First-principles data

compound; symmetry; case; functional; remark; result
zinc-blende ZnSe; F-43m, no. 216; aluminum–chlorine complex (AlZn–ClSe); hybrid DFT (HSE06); the host may rearrange around Al_Zn–Cl_Se(0); "(2+/0) CTL above the VBM 2.07 eV; (2+/0) CTL below the CBM 0.35 eV"
TiV2Se4; C2/m, no. 12; -; DFT (r2SCAN); -; "avg. on-site spring constant k of Ti 112 N/m; avg. on-site spring constant k of V 125 N/m; avg. on-site spring constant k of Se 125 N/m"
LaAuBi; P63/mmc, no. 194; -; r2SCAN+rVV10; -; bulk elastic modulus 67 GPa
ordered CrSe0.5S1.5; P3m1, no. 156; at T = 600 K; r2SCAN+rVV10; -; "lattice heat conductivity 17 W m-1 K-1; phonon thermal conductivity of the isotopically pure crystal 17 W m-1 K-1; lattice thermal conductivity of a polycrystal with 100 nm grains 11 W m-1 K-1; thermal diffusivity of the lattice 7.6 mm²/s; CV per unit volume 2.24 MJ/(m³ K); heat-capacity-weighted phonon–phonon linewidth in per cent of frequency 0.91"
VMoGe4; C2/m, no. 12; -; DFT (r2SCAN); -; "Ge–Ge nearest-neighbor distance 2.64 Å; closest V–Ge contact distance 2.67 Å; closest Mo–Ge contact distance 2.69 Å"
Ta2Co2Zn; P4/mbm; -; DFT (r2SCAN); -; "Fermi-level DOS projected onto Ta 5d orbitals (per eV per Ta atom) 0.36; Fermi-level DOS projected onto Co 3d orbitals (per eV per Co atom) 0.34; Fermi-level DOS projected onto Zn 3d orbitals (per eV per Zn atom) 0.010"
In3Zr on an a-SiO2 substrate; -; -; DFT (r2SCAN); a learned potential made the glass; "EWF 4.118 eV; vacuum work function of the separated metal slab 4.125 eV; unrelaxed work of separation 0.184 J/m2"
Zr2S; P63/mmc, no. 194; pressurized to 7.5 GPa; hybrid DFT (HSE06); -; computed energy gap 0.0 eV
NiRh3; Pmmm; -; DFT (r2SCAN); -; "hyperbolic window width 0.00 eV; mean imaginary dielectric constant ε₂ due to interband transitions at wavelengths of 800 to 2500 nm 92"
α-quartz SiO2; -; oxygen–oxygen complex (O_i–O_i); hybrid DFT (HSE06); -; "magnetic moment (q = +1) 1 μB; magnetic moment (q = 0) 2 μB; magnetic moment (q = -1) 1 μB; magnetic moment (q = -2) 0 μB"
Y4Rh2Ag; R-3m; -; DFT (r2SCAN); -; "free-carrier plasma frequency 4.13 eV; RMS Fermi velocity 4.83 ×10⁵ m/s; ρ0λ product 14.5 ×10⁻¹⁶ Ω m²; min. plasma freq. 3.96 eV; largest principal value of ωp 4.21 eV; resistivity–mean free path product along the best axis 14.1 ×10⁻¹⁶ Ω m²"
In7GaSe4S4; P3m1, no. 156; pressurized to 1 GPa; HSE06+D3; -; computed smallest direct gap 1.411 eV